Simulation summary

According to r2SCAN+rVV10 with HSE06 band edges, Cl on O's site in V2O5 [Cmcm] (site 8f at 0 0.04 0.12) has a transition level above valence band (+1/0) of 2.70 eV and a transition level below conduction band (+1/0) of 1.00 eV. According to r2SCAN, TaNb2N5 [Cmc21] has a formation energy of -1.2 eV/atom. At the r2SCAN level, Y₆CoIn₂ [Fm3̄m, No. 225] shows a plasma frequency of 2.10 eV, a rms Fermi velocity of 2.22 ×10⁵ m/s, a resistivity times mean free path of 36.1 ×10⁻¹⁶ Ω m² and a spin polarisation of current of -48 %. At the HSE06 level, NaAlSe₂ [C2/c, No. 15] shows a lattice constant a of 8.753 Å, a lattice constant b of 9.352 Å, a lattice constant c of 6.229 Å, a density of 3.370 g/cm³, a mean distance to the nearest neighbour of 2.536 Å and a β of the conventional cell of 126.5 °. At the r2SCAN level, MgP3O9 [Cc] shows a bulk modulus of 38 GPa. At the r2SCAN+U level, Mg₂MnIrO₆ [R3, No. 146] shows a nearest neighbours (Mn–O) of 1.94 Å, a nearest neighbours (Ir–O) of 1.97 Å and a nearest neighbours (Mg–O) of 2.01 Å. At the r2SCAN level, Ru6Al5Si [Cmmm] shows an elastic constant (C44) of 135 GPa, an elastic constant (C55) of 134 GPa and an elastic constant (C66) of 109 GPa. According to r2SCAN+rVV10, Ba₃Ce₂ZrAs₆ [C2/m, No. 12] has an electron density of states mass of 1.8 m_e, an effective density of conduction states at 300 K of 6.1e+19 per cm³, a distance to the next conduction band of 0.04 eV, a hole mass of 0.92 m_e, a hole density of states mass of 1.6 m_e and an effective density of valence states at 300 K of 5.1e+19 per cm³. According to rVV10, Cl substituting for Se (site 1 of 4) in TaSe2 [P-6m2] (1 in 24) has a density of states within about 0.4 eV of the Fermi level of 0.673 states/eV per atom. According to r2SCAN, BaGa₄ [I4/mmm, No. 139] has an interband ε2 (0.5 eV) of 48, an interband ε2 (0.75 eV) of 36, an interband ε2 (1 eV) of 22, an interband ε2 (1.25 eV) of 23, an interband ε2 (1.5 eV) of 25 and an interband ε2 (2 eV) of 25. At the r2SCAN level, Heusler CeAu₂In shows a states at Fermi level with spin-orbit coupling of 0.64 per eV per atom. At the r2SCAN level, YRuCu [Imma, No. 74] shows a formation energy of -0.3 eV/atom.